DFT results

PBEsol predicts that ZrVAs2 (space group P63mc) (remark: not the ground state; without LO-TO splitting) has a highest-frequency Γ mode without LO–TO splitting of 288 cm⁻¹.